Crystal & Space group & Functional & Average volume per atom [Å³/atom] \\
\hline
Mg$_8$PtSr & P4/m & r²SCAN & 23.4 \\
ZnAl2Te4 & I-42m & r2SCAN+rVV10 & 31.0 \\
ordered Mg$_{0.5}$Zn$_{0.5}$O & P$\bar{4}$m2 & PW91 & 12.3 \\
CClO$_3$PbRb & P$\bar{6}$m2 & r²SCAN & 20.5 \\